First-principles data

r2SCAN+DMFT at 600 K with a fixed double counting, paramagnetic run on Fe3CoGa (Cm) finished: calculated paramagnetic-phase band gap from dynamical mean-field theory = 0.0 eV, maximum root-mean-square z component of the instantaneous local moment in DMFT = 2.60 Bohr magnetons, largest PM-state long-lived site magnetic moment along one axis calculated with DMFT = 2.29 Bohr magnetons
r2SCAN+DMFT at 600 K with a fixed double counting, paramagnetic run on Tb6CrSbTe (P-6), double counting: fixed, bands: r2scan, kelvin: 600 (remark: 4f levels left out; 4f moments left out) finished: calculated paramagnetic-phase band gap from dynamical mean-field theory = 0.0 eV, mass enhancement m*/m from DFT+DMFT = 1.27, γ per formula unit (DMFT) = 24.1 mJ/(mol K²), long-time μ_loc (DMFT) = 1.28 Bohr magnetons, instantaneous local moment (DFT+DMFT) = 2.62 Bohr magnetons
r2SCAN+DMFT at 600 K with U = 4.1 eV, J = 0.29 eV and a fixed double counting, paramagnetic run on Ti₃Ge (titanium germanide) (I4̄), u: 4.1, j: 0.29, double counting: fixed, bands: r2scan, kelvin: 600 finished: calculated paramagnetic-phase band gap from dynamical mean-field theory = 0.0 eV, mass enhancement m*/m from DFT+DMFT = 1.18, γ per formula unit (DMFT) = 10.4 mJ/(mol K²), largest PM-state long-lived site magnetic moment along one axis calculated with DMFT = 0.11 Bohr magnetons, maximum root-mean-square z component of the instantaneous local moment in DMFT = 1.55 Bohr magnetons
PBEsol+DMFT at 600 K with a fixed double counting, paramagnetic run on Ti₂MoAu intermetallic (P4/mmm) finished: calculated paramagnetic-phase band gap from dynamical mean-field theory = 0.0 eV, mass enhancement m*/m from DFT+DMFT = 1.12, γ per formula unit (DMFT) = 8.9 mJ/(mol K²), maximum root-mean-square z component of the instantaneous local moment in DMFT = 1.71 Bohr magnetons, largest PM-state long-lived site magnetic moment along one axis calculated with DMFT = 0.09 Bohr magnetons